We ran r²SCAN on FNdS (space group P4/nmm) (remark: without LO-TO splitting) and found that its highest zone-center phonon is 353 cm-1.

We ran r²SCAN on C$_2$FeLa (space group Cc) and found that its bulk modulus is 137 GPa.

We ran HSE06 on CsRe3O6F10 (space group P-1) and found that its calculated band gap is 5.0 eV.

When AlAs$_4$GaIn$_2$ (space group P2/m) is calculated with r²SCAN (remark: doubtful: the cell and its end members may not have kept one structure), the energy of mixing from GaAl3As4 and GaIn3As4 in the P2/m structure is 27.25 meV/atom.

We ran r2SCAN+rVV10 shifted to the HSE06 gap on AtIn (space group Cmcm) and found that its calculated onset above band gap is 0.15 eV, its onset of direct absorption at 10 per μm is 2.01 eV, its direct absorption at 589 nm is 14 per μm and its efficiency of an ideal solar cell 0.5 μm thick by direct absorption is 26.3 %.

When PaRb$_3$Sn$_2$Te$_6$ (space group C2/m) is calculated with r2SCAN+rVV10, the energy above hull is 0.0 meV/atom, the cohesive energy is 3.55 eV/atom, the density is 5.43 g/cm³ and the formation energy with spin-orbit coupling is -0.941 eV/atom.

When Mg$_2$S$_4$SeZn$_3$ (space group I$\bar{4}$m2) is calculated with r2SCAN+D4, the lowest optical phonon at the zone centre (negative if imaginary) is 59.16 cm⁻¹, the mean electronic relative permittivity is 4.817, the long-wavelength refractive index (mean over directions) is 2.195 and the birefringence (extraordinary less ordinary index) is -0.032.

When TaW$_3$ (space group Immm) is calculated with mBEEF, the calculated band gap is 0.0 eV.

We ran r²SCAN on Co$_2$NbSn$_2$Ta (space group Pm) and found that its electron mass (along a) is 1.4 m_e, its electron mass (along b) is 1.4 m_e and its electron mass (normal to the ab plane) is 1.4 m_e.

We ran r²SCAN on the (310) surface of Cr3Al2Ge4 (space group Fdd2) and found that its work function is 4.4 eV.

When CdFHO (space group P2$_1$2$_1$2$_1$) is calculated with r²SCAN, the formation energy is -1.7 eV/atom.

We ran r²SCAN on black dioptase (CuO$_3$Si) (space group R$\bar{3}$) (at 300 K) and found that its lattice thermal conductivity within one 100 nm grain (a) is 4.1 W/(m K), its lattice thermal conductivity within one 100 nm grain (b) is 4.1 W/(m K) and its lattice thermal conductivity within one 100 nm grain (c) is 4.6 W/(m K).